Calculated properties

DD-RSH-CAM run on 2H-SnS₂ [P-3m1, #164], V_S (remark: further charges may be stable) finished: (+2/0) level relative to the valence band maximum = 1.76 eV, (+2/0) level's depth below the conduction band minimum = 1.03 eV
r2SCAN with HSE06 band edges run on MgCoBO₄ [Pnma, #62], V_O, Wyckoff position 4c at (0.05, 0.25, 0.74) finished: (+1/0) level relative to the valence band maximum = 2.54 eV, donor ionization energy (+1/0) = 1.86 eV
r2SCAN+rVV10 with HSE06 band edges run on zinc-blende AlSb, N_Sb finished: acceptor ionization energy (0/−1) = 1.24 eV, (0/−1) level's depth below the conduction band minimum = 0.52 eV, (−1/−2) level relative to the valence band maximum = 1.58 eV, (−1/−2) level's depth below the conduction band minimum = 0.18 eV
r2SCAN with HSE06 band edges run on calcium gallium nitride (Ca₃Ga₂N₄) [C2/c, #15], Si_Ga finished: (+1/−1) level relative to the valence band maximum = 3.04 eV, (+1/−1) level's depth below the conduction band minimum = 0.14 eV
HSE06 hybrid DFT run on aluminum vanadium oxide (AlV₃O₉) [C2/c, #15], v_V, 8f site at (0.12, 0.1, 0.18) (remark: further charges may be stable) finished: (+2/+1) level relative to the valence band maximum = 1.17 eV, (+2/+1) level's depth below the conduction band minimum = 2.72 eV, (+1/−1) level relative to the valence band maximum = 2.21 eV, (+1/−1) level's depth below the conduction band minimum = 1.69 eV, (−1/−2) level relative to the valence band maximum = 3.47 eV, (−1/−2) level's depth below the conduction band minimum = 0.43 eV
DD-RSH-CAM run on Mg3Nb2O8 [Cmce], Li on Mg's site, site 8e at 0.25 0.13 0.25 (remark: further charges may be stable) finished: acceptor ionization energy (0/−1) = 2.15 eV, (0/−1) level's depth below the conduction band minimum = 5.80 eV
r2SCAN meta-GGA run on 4H-SiC [P63mc], S on C's site next to interstitial C (remark: S_C–C_i(+2) is lower with its parts further apart) finished: (+2/+1) level relative to the valence band maximum = 0.25 eV
r2SCAN with HSE06 band edges run on hexagonal perovskite Ba₃MgSb₂O₉, W_Sb finished: acceptor ionization energy (0/−1) = 4.42 eV
HSE06 hybrid DFT run on BaYCuSe3 [Cmcm], Ba on Y's site finished: acceptor ionization energy (0/−1) = 0.04 eV, (0/−1) level's depth below the conduction band minimum = 1.74 eV
r2SCAN meta-GGA run on bixbyite In2O3 [Ia-3], C on O's site next to interstitial H finished: (+1/−1) level relative to the valence band maximum = 1.66 eV
r2SCAN with HSE06 band edges run on MgGe₂O₅ [P-1, #2], Ge_Mg (remark: further charges may be stable) finished: (+2/0) level relative to the valence band maximum = 3.28 eV, (+2/0) level's depth below the conduction band minimum = 1.38 eV
r2SCAN+rVV10 with HSE06 band edges run on BiInTeS₂ [P2₁/m, #11], V_In (remark: further charges may be stable) finished: (+3/+1) level relative to the valence band maximum = 0.38 eV, (+3/+1) level's depth below the conduction band minimum = 1.24 eV, (+1/−1) level relative to the valence band maximum = 0.64 eV, (+1/−1) level's depth below the conduction band minimum = 0.97 eV, (−1/−3) level relative to the valence band maximum = 1.11 eV, (−1/−3) level's depth below the conduction band minimum = 0.50 eV